Simulation summary

- MgPd4Sb (C2/m): r²SCAN energy above the ground-state hull 85 meV/atom, E_coh 3.93 eV/atom, DOS at EF 0.43 per eV per atom, bare linear specific-heat coefficient γb 6.18 mJ/(mol K²), ρ 9.81 g/cm3, energy of formation including the spin-orbit interaction -0.477 eV/atom
- Mg2Fe3P (R-3m): r²SCAN energy above the ground-state hull 183 meV/atom, E_coh 3.63 eV/atom, DOS at EF 0.67 per eV per atom, bare linear specific-heat coefficient γb 9.42 mJ/(mol K²), ρ 5.04 g/cm3
- Ta4Ir5 (I4/mmm): r²SCAN energy above the ground-state hull 34 meV/atom, E_coh 8.14 eV/atom, DOS at EF 0.61 per eV per atom, bare linear specific-heat coefficient γb 13.05 mJ/(mol K²), ρ 19.72 g/cm3, energy of formation including the spin-orbit interaction -0.651 eV/atom
- BaMg4Ag (Pmma): r²SCAN energy above the ground-state hull 26 meV/atom, E_coh 2.08 eV/atom, DOS at EF 0.66 per eV per atom, bare linear specific-heat coefficient γb 9.30 mJ/(mol K²), ρ 3.41 g/cm3
- Ba2PbPaS6 (P21/c): r²SCAN+rVV10 energy above the ground-state hull 53 meV/atom, E_coh 5.04 eV/atom, DOS at EF 0.42 per eV per atom, bare linear specific-heat coefficient γb 9.9 mJ/(mol K²), ρ 5.38 g/cm3, energy of formation including the spin-orbit interaction -1.739 eV/atom
- LaTe (P63/mmc): r²SCAN+rVV10 energy above the ground-state hull 85 meV/atom, E_coh 5.12 eV/atom, DOS at EF 0.63 per eV per atom, bare linear specific-heat coefficient γb 2.96 mJ/(mol K²), ρ 6.42 g/cm3, energy of formation including the spin-orbit interaction -1.752 eV/atom [observed: LaTe (Fm-3m): formation enthalpy = -279.2 kJ/mol, or -1.447 eV/atom (298 K, Knudsen effusion mass spectrometry); LaTe (NaCl type, Fm-3m): Sommerfeld coefficient = 5.24 mJ/(mol K²) (separated from specific heat at medium temperatures); LaTe (cubic, Fm-3m): density = 6.68 g/cm³ (theoretical density)]
- SrLa3Au2 (Pmc21): r²SCAN energy above the ground-state hull 27 meV/atom, E_coh 4.00 eV/atom, DOS at EF 1.09 per eV per atom, bare linear specific-heat coefficient γb 15.36 mJ/(mol K²), ρ 7.93 g/cm3, energy of formation including the spin-orbit interaction -0.623 eV/atom
- Mg2ZnSn2 (Ibam): r²SCAN energy above the ground-state hull 135 meV/atom, E_coh 2.31 eV/atom, DOS at EF 0.36 per eV per atom, bare linear specific-heat coefficient γb 4.20 mJ/(mol K²), ρ 5.10 g/cm3, energy of formation including the spin-orbit interaction -0.032 eV/atom